V5RhPd4 in P4/mmm by r²SCAN => principal EFG component Vzz at the Rh site 4.18 ×10²¹ V/m², η of the EFG at Rh 0.00
AlSnTe3 in P-31m, +2% biaxial strain in the (0001) plane by LDA => strain energy per atom 7.654 meV per atom, ⟨σ∥⟩ (tension positive) 2.001 GPa
C13H20O5 in P2_1 by r²SCAN+rVV10 => effective mass of electrons 29.00 m0
C12H14N4O6Cd in P-1 by rVV10 => effective mass of electrons 1.85 m0
TaIrRhZn in I-4m2 by r²SCAN => lattice parameter along the a axis 4.102 Å, unit-cell edge length c 6.973 Å, density ρ 15.32 g cm⁻³, mean nearest-neighbour distance 2.692 Å, shortest Rh–X distance (X in the first shell) 2.692 Å, largest Rh–ligand distance in the first coordination shell 2.901 Å
ZnCdTaN3 in Cm, 2 + 2 superlattice by r²SCAN => effective mass of electrons 0.63 m0
In4As3Sb in P-4m2 by PBEsol => lowest q = 0 optical phonon frequency ν_opt (minus sign if imaginary) 36.95 cm-1, Tr(κL)/3 at 300 K 10.92 W/(m K), basal-plane (⊥ c) lattice thermal conductivity at T = 300 K 11.69 W/(m K), lattice thermal conductivity κL along c at 300 K 9.382 W/(m K), κl,avg (300 K, no isotope scattering) 10.95 W/(m K)
Zn5Ga2Al4 in C2/m by r²SCAN => Zn 3d projected DOS at the Fermi level (states/eV per Zn atom) 0.009, Ga 4s projected DOS at the Fermi level (states/eV per Ga atom) 0.078, Ga 4p projected DOS at the Fermi level (states/eV per Ga atom) 0.39, Al 3p projected DOS at the Fermi level (states/eV per Al atom) 0.28
Hf2BN in Cmcm by r²SCAN => N quadrupolar coupling magnitude 0.798 MHz, highest ν_NQR(N) 0.664 MHz
Hf5Mo9N5 in P4/mmm by r²SCAN => resistivity ρ at 300 K 25.2 μΩ·cm
27H-silicon carbide by r²SCAN (remark: signs depend on the cell's orientation) => nonlinear optical coefficient d33 10.1 pm/V, nonlinear optical coefficient d31 -5.76 pm/V, nonlinear optical coefficient d22 -0.89 pm/V
Si2GeSn in P3m1, -1% biaxial strain in the (10-10) plane by PET-OMat-S (machine-learned potential) => strain energy per atom 2.162 meV per atom, ⟨σ∥⟩ (tension positive) -1.372 GPa
C6H11NO2 in Pna21, at 6 GPa by r²SCAN => effective mass of electrons 1.85 m0
sodium metasilicate in Cc by r²SCAN => density ρ 2.72 g cm⁻³, energy above the lowest-energy combination of other phases 53 meV per atom, cohesive energy (E_coh) 5.06 eV per atom [experimental value: Na2SiO3 (Cmc21): density = 2.614 g/cm³]
Rb2FeNpO6 in Fm-3m, 237Np Mössbauer spectrum by r²SCAN => neptunium isomer shift referenced to NpAl2 -77 mm/s
PdAuCuSn2, thin (11-20)-oriented layer, about 9 Å thick (on the ordered crystal's own axes), with Bi for the outermost Sn by PBEsol => mean nearest-neighbour distance 2.658 Å, separation of the outermost nuclei along the surface normal 7.392 Å, nearest-neighbour separation between a substitutional atom and the host film 2.674 Å
Ca2HfPt7P3 in I-4m2 by r²SCAN => bare Drude plasma energy 2.90 eV, unscreened plasma energy (minimum over polarisation directions) 2.09 eV, lowest plasmon excitation energy 14.51 eV, solar energy absorption of an opaque layer 48 %, visible light transmission (VLT) through a 10 nm film 27 %, hyperbolic window width 0.00 eV
La2TiAu3Al4 in P-4m2 by r²SCAN => product of resistivity and electron mean free path along the least favourable axis 54.8 ×10⁻¹⁶ Ω m²
LaCr4Al8 in I4/mmm by r²SCAN => D(EF) 0.27 per eV per atom
BaMg2Ag2 in I4/mmm by r²SCAN => hyperbolic window width 0.00 eV, average imaginary part of the interband relative permittivity (800–2500 nm) 37
LaMnInSe3 in Pnma by r²SCAN+rVV10 => dNN(Mn–Se) 2.48 Å, dNN(In–Se) 3.01 Å, dNN(La–Se) 3.01 Å
Ba2NiOsO6 in P-3m1 by HSE06 => calculated smallest valence-to-conduction band separation at the same k-point 1.07 eV
Mg8Cd16Zn7MoSe32 in C2 by r²SCAN+rVV10 => density ρ 5.00 g cm⁻³, energy above the lowest-energy combination of other phases 56 meV per atom, cohesive energy (E_coh) 3.06 eV per atom
RuOCl2 in Immm, 99Ru Mössbauer spectrum by r²SCAN+rVV10 => Ru isomer shift relative to Ru metal -0.30 mm/s, Ru Mössbauer quadrupole coupling constant e²qQ -0.70 mm/s, principal EFG component Vzz at the Ru site -9.00 ×10²¹ V/m², η of the EFG at Ru 0.18
a-Hf0.6Sc0.4O1.31N0.33/4H-SiC heterojunction by r²SCAN with hybrid band edges (remark: a learned potential made the glass; this method failed a lab check: barrier for electrons) => conduction band offset (CBO, Hf0.6Sc0.4O1.31N0.33 minus 4H-SiC) 0.143 eV
ZnPdIn2Te4 in I-42m by r²SCAN => K0 47 GPa
KMnF2Cl2 in P4/mmm by r²SCAN-L => net magnetic moment μ 0.67 μB/atom
Ti4Ir5Ga in P4/mmm by r²SCAN => dNN(Ir–Ga) 2.64 Å, dNN(Ti–Ir) 2.68 Å
fluorite CdF2 in Fm-3m by r²SCAN+D3 => highest phonon frequency as q → 0 including the nonanalytic term 392 cm-1, LO phonon frequency at Γ 392 cm-1 [experimental value: zone-centre LO phonon = 384 cm⁻¹ (fluorite, single crystal, 295 K)]
Ag3MnBr2F6 in C2/m by r²SCAN+U => Ag 4d projected DOS at the Fermi level (states/eV per Ag atom) 0.79, Mn 3d projected DOS at the Fermi level (states/eV per Mn atom) 0.10, Br 4p projected DOS at the Fermi level (states/eV per Br atom) 1.14, F 2p projected DOS at the Fermi level (states/eV per F atom) 0.073
CrMn6P4 in P-6m2 by r²SCAN+SOC => MAE per unit volume 0.35 MJ/m³, magnetocrystalline energy 0.043 meV per magnetic atom, anisotropy field 0.56 T, magnetic hardness parameter κ 0.42, upper bound on (BH)_max 448 kJ/m³, spin part of the magnetisation 1.57 T
MgPd2Au5 in Pbam by r²SCAN => bare Drude plasma energy 5.35 eV, unscreened plasma energy (minimum over polarisation directions) 5.17 eV, quasi-static Q_LSPR (−ε1/ε2) at 633 nm 0.70, solar energy absorption of an opaque layer 32 %, visible light transmission (VLT) through a 10 nm film 32 %, hyperbolic window width 0.00 eV